1. Li2Cu2PuSe4 (C2/m): r2SCAN orbital-resolved DOS at EF for Cu 3d (eV⁻¹ per Cu atom) 0.097, orbital-resolved DOS at EF for Pu 6d (eV⁻¹ per Pu atom) 0.026, orbital-resolved DOS at EF for Pu 5f (eV⁻¹ per Pu atom) 2.12, orbital-resolved DOS at EF for Se 4p (eV⁻¹ per Se atom) 0.098